Simulation summary

* InAl3Sb2As2 in R3m: HSE06 cell volume (hexagonal axes) 655.3 Å³, number of formula units Z 3
* diamond-cubic Ge in Fd-3m: PBE cell volume V (8 atoms) 191.4 Å³, volume per atom 23.93 Å³
* Cd2AsBr in P3m1: PBE unit-cell volume (4 atoms) 132.2 Å³
* YIr<sub>2</sub>Si<sub>2</sub> in I4/mmm: r2SCAN unit cell volume 163.9 Å³, number of formula units Z 2
* CuNi3O4 in Pm-3m: r2SCAN unit cell volume 72.40 Å³, number of formula units Z 1, volume per atom 9.050 Å³
* Bi<sub>2</sub>STe<sub>2</sub> in Cm: rev-vdW-DF2 unit cell volume 622.0 Å³, number of formula units Z 4, volume per atom 31.10 Å³
* NaCrSi<sub>2</sub>O<sub>6</sub> in C2/c: vdW-DF-cx conventional cell volume (40 atoms) 421.6 Å³
* Hf<sub>3</sub>B<sub>2</sub>C<sub>2</sub> in R-3m: r2SCAN volume of the unit cell (hexagonal axes) 239.4 Å³, number of formula units Z 3
* Nb2As2P in Cm: r2SCAN unit-cell volume (Z = 4) 368.6 Å³, volume per atom 18.43 Å³
* Al4PSb2As in Pmm2: PBEsol cell volume 202.1 Å³, number of formula units Z 1
* MgCu<sub>2</sub>In in Fm-3m: MS2 volume of the conventional unit cell (Z = 4) 245.9 Å³
* La3FeSb in P4mm: PBEsol conventional cell volume (Z = 1) 137.0 Å³
* Te in Pm-3m: LDA unit cell volume 30.45 Å³, number of atoms in the cell 1
* LaCu<sub>4</sub>Al<sub>6</sub> in P-6m2: r2SCAN unit-cell volume 174.0 Å³, number of atoms in the cell 11, volume per atom 15.82 Å³
* NbNi2In in P4/mmm: PBEsol unit cell volume (Z = 1) 59.12 Å³
* SeS2 in P1: rVV10 (remark: doubtful: it relaxed to a cell whose proportions differ from the given one's by over 8%) volume of the conventional unit cell 162.5 Å³, number of atoms in the cell 6, volume per atom 27.08 Å³
* LuCd4O(BO3)3 in Cm: r2SCAN+D4 unit cell volume 419.0 Å³, number of atoms in the cell 36
* C<sub>4</sub>O<sub>2</sub>N<sub>4</sub>S<sub>2</sub> in C2/m: r2SCAN+D4 conventional cell volume (Z = 2) 333.8 Å³
* Li2MgPb in F-43m: r2SCAN unit cell volume 323.7 Å³, number of atoms in the cell 16
* Ni<sub>2</sub>In<sub>3</sub> in P-3m1: PBEsol conventional cell volume 86.64 Å³, number of formula units Z 1
* KTl3In4Te8 in P422: r2SCAN+rVV10 cell volume (Z = 1) 528.0 Å³
* MgZn2Hg3S5Se in Cm: r2SCAN conventional cell volume 568.1 Å³, number of formula units Z 2, volume per atom 23.67 Å³
* Hf<sub>3</sub>CuAl<sub>3</sub>Ge<sub>2</sub> in P-62m: r2SCAN cell volume V 149.3 Å³, number of formula units Z 1
* In<sub>4</sub>AlGaN<sub>6</sub> in Pm: PBEsol volume of the unit cell 166.0 Å³, number of formula units Z 1